First-principles data

## FeBiTe in P21/c
PET-OMat-S (machine-learned potential) results
formation energy: 0.0 eV per atom

## InSbO4 in Cmmm
r2SCAN results
formation energy: -1.7 eV per atom

## LuOI in P4/nmm
r2SCAN+rVV10 results
formation energy: -3.0 eV per atom

## Fe2CoNi5 in Cmmm
LDA results
remark: doubtful: it includes the strain energy of another functional's geometry
formation energy: 0.0 eV per atom

## KMgAsO4 in R-3
r2SCAN results
formation energy: -2.2 eV per atom

## KPbCoBr5 in C2/c
r2SCAN+U+rVV10 results
formation energy: -1.1 eV per atom

## ordered AgGaS1.5Te0.25Se0.25 in P1
optB88-vdW results
remark: doubtful: it includes the strain energy of another functional's geometry
formation energy: -0.6 eV per atom

## PdGeAs2 in P-3m1
r2SCAN+rVV10 results
formation energy: 0.0 eV per atom

## CaMg3Pd2 in P6/mmm
r2SCAN results
formation energy: -0.5 eV per atom

## HfFeIr2Co2AlGa in P-4m2, superlattice with a 1 + 1 repeat
PBEsol results
formation energy: -0.5 eV per atom

## BiGeTe3 in P-31m
HSEsol results
formation energy: -0.2 eV per atom

## SrLaSn6 in P4/mmm
r2SCAN results
formation energy: -0.5 eV per atom

## ScKS2O8 in C2/m
r2SCAN results
formation energy: -2.3 eV per atom

## K4ThPa3O12 in Im-3m
r2SCAN results
formation energy: -3.2 eV per atom

## Ba3Sr in Pmm2
LDA results
formation energy: 0.0 eV per atom

## Si2CGe in C2
LDA results
remark: doubtful: it includes the strain energy of another functional's geometry
formation energy: 0.2 eV per atom